Within r²SCAN+rVV10, tetragonal MnI₂Br₅ [I4] is found to have a nearest neighbours (Mn–Br) of 2.40 Å and a nearest neighbours (I–Br) of 2.69 Å. Within r²SCAN, monoclinic LuRbP₂O₇ [P2₁/c] is found to have a nearest neighbours (P–O) of 1.50 Å, a nearest neighbours (Lu–O) of 2.15 Å and a nearest neighbours (Rb–O) of 2.94 Å. Within r²SCAN, cubic Rh₂HfMg [Fm3̄m] is found to have a nearest neighbours (Hf–Rh) of 2.74 Å and a nearest neighbours (Mg–Rh) of 2.74 Å. Within r²SCAN+U, triclinic Co₃Cu₂O₈ [P1̄] is found to have a nearest neighbours (Co–O) of 1.82 Å and a nearest neighbours (Cu–O) of 1.90 Å. GeV2S4 [C2/m] was studied in r²SCAN, where its nearest neighbours (V–S) equals 2.36 Å and its nearest neighbours (Ge–S) equals 2.63 Å. monoclinic K₂RbIBr₄ [C2/c] was studied in r²SCAN+rVV10, where its nearest neighbours (I–Br) equals 2.74 Å, its nearest neighbours (K–Br) equals 3.10 Å and its nearest neighbours (Rb–Br) equals 3.26 Å. Within r²SCAN+rVV10, Na3AsBr6 [P21/c] is found to have a nearest neighbours (As–Br) of 2.64 Å and a nearest neighbours (Na–Br) of 2.86 Å. Ni3Rh7 [C2/m] was studied in r²SCAN, where its nearest neighbours (Ni–Rh) equals 2.60 Å and its nearest neighbours (Rh–Rh) equals 2.62 Å. monoclinic SnHfS₄ [C2/m] was studied in r²SCAN+rVV10, where its nearest neighbours (Hf–S) equals 2.54 Å and its nearest neighbours (Sn–S) equals 2.55 Å. Within r²SCAN, UGeTe [I4/mmm] is found to have a nearest neighbours (Ge–Ge) of 2.91 Å, a nearest neighbours (U–Ge) of 3.02 Å and a nearest neighbours (U–Te) of 3.14 Å. Within r²SCAN+U, triclinic NpMnSrO₅ [P1̄] is found to have a nearest neighbours (Mn–O) of 1.99 Å, a nearest neighbours (Np–O) of 2.01 Å and a nearest neighbours (Sr–O) of 2.52 Å. triclinic Mo₂RuSe₄ [P1̄] was studied in r²SCAN, where its nearest neighbours (Ru–Se) equals 2.47 Å and its nearest neighbours (Mo–Se) equals 2.51 Å. cubic V₂CuTe₄ [Fd3̄m] was studied in r²SCAN+rVV10, where its nearest neighbours (Cu–Te) equals 2.51 Å and its nearest neighbours (V–Te) equals 2.74 Å. tetragonal PtNi₄Y₂Ge₃ [P4̄m2] was studied in r²SCAN, where its nearest neighbours (Ni–Ge) equals 2.29 Å, its nearest neighbours (Ni–Pt) equals 2.46 Å and its nearest neighbours (Y–Ni) equals 3.02 Å. SrLaRu2Si2 [P4mm] was studied in r²SCAN, where its nearest neighbours (Ru–Si) equals 2.41 Å, its nearest neighbours (La–Ru) equals 3.05 Å and its nearest neighbours (Sr–Ru) equals 3.22 Å. Ba2Ca2Bi3 [C2/m] was studied in r²SCAN+rVV10, where its nearest neighbours (Bi–Bi) equals 3.04 Å, its nearest neighbours (Ca–Bi) equals 3.10 Å and its nearest neighbours (Ba–Bi) equals 3.52 Å. Within r²SCAN, orthorhombic Pt₄HfSc₃ [Pmmm] is found to have a nearest neighbours (Hf–Pt) of 2.78 Å and a nearest neighbours (Sc–Pt) of 2.83 Å. orthorhombic Au₂PtNb₂ [Immm] was studied in r²SCAN, where its nearest neighbours (Nb–Nb) equals 2.76 Å and its nearest neighbours (Pt–Au) equals 2.85 Å. Within r²SCAN, monoclinic Ag₆Pd₅ [C2/m] is found to have a nearest neighbours (Pd–Pd) of 2.73 Å and a nearest neighbours (Pd–Ag) of 2.75 Å. Within r²SCAN, rhombohedral HgBa₂O₃ [R3̄m] is found to have a nearest neighbours (Hg–O) of 1.96 Å and a nearest neighbours (Ba–O) of 2.67 Å. Within r²SCAN+rVV10, monoclinic KCs₃Sb₂O₅ [Cm] is found to have a nearest neighbours (Sb–O) of 1.91 Å, a nearest neighbours (K–O) of 2.71 Å and a nearest neighbours (Cs–O) of 2.88 Å. Pb2ZrTiO6 [R3] was studied in r²SCAN, where its nearest neighbours (Ti–O) equals 1.84 Å, its nearest neighbours (Zr–O) equals 2.01 Å and its nearest neighbours (Pb–O) equals 2.41 Å. Within r²SCAN, cubic AlZnCoZr [F4̄3m] is found to have a nearest neighbours (Co–Al) of 2.69 Å, a nearest neighbours (Zr–Co) of 2.69 Å and a nearest neighbours (Zr–Zn) of 2.69 Å. Within r²SCAN+rVV10, rhombohedral VCrMn₂Te₆ [R3] is found to have a nearest neighbours (Cr–Te) of 2.73 Å, a nearest neighbours (Mn–Te) of 2.74 Å and a nearest neighbours (V–Te) of 2.75 Å. Within r²SCAN, rhombohedral RhV₂C [R3̄m] is found to have a nearest neighbours (V–C) of 2.00 Å and a nearest neighbours (V–Rh) of 2.68 Å. Within r²SCAN, trigonal Ta₂EuRa₃O₉ [P3̄m1] is found to have a nearest neighbours (Ta–O) of 1.93 Å, a nearest neighbours (Eu–O) of 2.38 Å and a nearest neighbours (Ra–O) of 2.97 Å. Within r²SCAN+rVV10, RbHgAuSe2 [P2/c] is found to have a nearest neighbours (Au–Se) of 2.42 Å, a nearest neighbours (Hg–Se) of 2.70 Å and a nearest neighbours (Rb–Se) of 3.47 Å. tetragonal InAg₅Ca [I4̄m2] was studied in r²SCAN, where its nearest neighbours (Ag–In) equals 2.75 Å, its nearest neighbours (Ag–Ag) equals 2.78 Å and its nearest neighbours (Ca–Ag) equals 3.10 Å. LiBi [P4/mmm] was studied in r²SCAN, where its nearest neighbours (Li–Bi) equals 3.19 Å. Within r²SCAN, tetragonal W₂Ti [I4/mmm] is found to have a nearest neighbours (W–W) of 2.68 Å and a nearest neighbours (Ti–W) of 2.78 Å. Li2AgPaCl8 [P-1] was studied in r²SCAN+rVV10, where its nearest neighbours (Li–Cl) equals 2.32 Å, its nearest neighbours (Ag–Cl) equals 2.48 Å and its nearest neighbours (Pa–Cl) equals 2.52 Å. tetragonal FeRbF₄ [P4/mmm] was studied in r²SCAN+U, where its nearest neighbours (Fe–F) equals 1.89 Å and its nearest neighbours (Rb–F) equals 3.05 Å.